r2SCAN predicts that Ca2Ag3Ga2 [No. 12] has an interband imaginary permittivity ε″ at 0.5 eV of 60, an interband imaginary permittivity ε″ at 0.75 eV of 59, an interband imaginary permittivity ε″ at 1 eV of 50, an interband imaginary permittivity ε″ at 1.25 eV of 40, an interband imaginary permittivity ε″ at 1.5 eV of 23 and an interband imaginary permittivity ε″ at 2 eV of 13.

BLYP predicts that MgInSnBi [No. 99] has a volume of 31 Å3/atom.

r2SCAN+U predicts that szomolnokite (FeSO4·H2O) [No. 15] (T = 300 K) has a cubic anharmonic force as a percentage of the harmonic force at classical thermal displacements of 15.

r2SCAN+U, by a search for non-collinear orders predicts that Cu5FeRh6O13 [No. 187] has a net magnetisation with non-collinear spins allowed of 0.00 μB per formula unit.

r2SCAN predicts that Sc2IrSi3 [No. 8] has an occupation n_3d per Sc atom of 2.0, a Sc 3d-band center vs. EF (occupied states) of -2.32 eV, an occupation n_5d per Ir atom of 8.1, an Ir 5d-band center vs. EF (occupied states) of -3.60 eV, an occupation n_3p per Si atom of 2.9 and a Si 3p-band center vs. EF (occupied states) of -4.12 eV.

r2SCAN+rVV10 with HSE06 band edges predicts that monolayer MoS2 on As(01-12) (remark: this method failed a lab check: a barrier's change between two contacts, against spectra) has a Schottky barrier to the conduction band of 0.380 eV and a Schottky barrier to the valence band of 1.70 eV.

r2SCAN predicts that TaPd5Cu2 [No. 139] has a magnitude of e²qQ/h at the Cu site of 2.76 MHz and a highest Cu NQR frequency of 1.38 MHz.

HSE06 predicts that Sr2Ni3P4 [P-4m2] (on the lattice of Ca2Ni3P4) has a computed electronic band gap of 0.0 eV.

r2SCAN+rVV10 with HSE06 band edges gives a Mg atom occupying an In lattice site (Mg_{In}) in CdInPSe [No. 160] (optimal growth conditions for forming the defect) a formation energy (charge 0, Fermi level at VBM) of 1.61 eV and a formation energy (charge -1, Fermi level at VBM) of 1.66 eV.

r2SCAN gives Fe3Co4Al [P4/mmm] a volume of 11 Å3/atom.

r2SCAN predicts that Mn2FeAl [No. 99] has an interband imaginary permittivity ε″ at 3 eV of 15 and an interband imaginary permittivity ε″ at 5 eV of 10.

r2SCAN gives the (0001) face of LaGaTe2 [No. 166] (remark: may be polar) a surface formation energy of 0.5 J m-2.

r2SCAN predicts that Sr2CaIrO6 [P21/c] has a B/G of 2.13, a longitudinal speed of sound of 5.78 km s⁻¹, a transverse speed of sound of 3.11 km s⁻¹, an average elastic wave velocity vm of 3.47 km s⁻¹, a θD of 431 K and a κph,min of 1.2 W/(m K).

r2SCAN + SOC gives BaAu2Te2S6 [No. 2] a spin splitting ΔEVB of 0.00 meV, a k-linear spin-splitting coefficient of the valence band of 0.00 eV Å, a spin splitting of the conduction band of 0.00 meV and a spin-splitting coefficient α for conduction electrons of 0.00 eV Å.

HSE06 gives PuPd2Si2 [No. 139] a density of states within about 0.4 eV of the Fermi energy of 0.506 states/eV per atom.

r2SCAN+rVV10 predicts that Be2(NH3)B2N2F4 [P3] has a volume of 10 Å3/atom.

r2SCAN gives NdNi2In [Pmma] a volume of 19 Å3/atom.

r2SCAN predicts that NiCu3Au2 [No. 65] has an unscreened Drude plasma energy of 6.00 eV, a lowest unscreened intraband plasma energy over electric-field directions of 5.61 eV, a localized surface plasmon resonance quality factor −ε1/ε2 at 633 nm of 0.79, a total solar absorptance of an opaque surface of 30 %, a light transmittance τv of a 10 nm layer of 29 % and a spectral width of the indefinite-permittivity range of 0.00 eV.

r2SCAN gives La2ZnZrO6 [No. 148] a Vzz at the La nucleus of 17.4 ×10²¹ V/m², a (Vxx − Vyy)/Vzz at the La site of 0.00, a magnitude of e²qQ/h at the La site of 86.6 MHz, a highest La NQR frequency of 18.6 MHz, a Vzz at the Zn nucleus of 1.34 ×10²¹ V/m² and a (Vxx − Vyy)/Vzz at the Zn site of 0.00.

r2SCAN predicts that Ti3CAs [No. 63] has a plasma frequency along the a axis of 3.9 eV, a plasma frequency along the b axis of 2.4 eV and a c-axis plasma frequency of 2.8 eV.

r2SCAN gives IrPd2Ga8 [C2/m] a density of states at the Fermi level of 0.31 per eV per atom.

r2SCAN with HSE06 band edges gives a Eu atom occupying a Sr lattice site (Eu_{Sr}) in strontium metasilicate [No. 221] (optimal growth conditions for forming the defect) a formation energy for EF in the middle of the band gap of -0.71 eV.

r2SCAN gives Y2Sc4Al3N3 [C2/c] a computed electronic band gap of 0.0 eV.

r2SCAN gives the (112) face of BaPdF4 [No. 140] (F termination above 2 F) a F surface-atom displacement along the outward normal, referenced to the slab center of -0.13 Å.